DFT results

## CuAg3I4 (P-43m)
DFT (PBEsol) results
linear birefringence (e-ray index minus o-ray index): 0.000

## rutile tin dioxide, uniaxial strain ε = -1% along [001]
DFT (PBEsol) results
average lateral strain: 0.368 %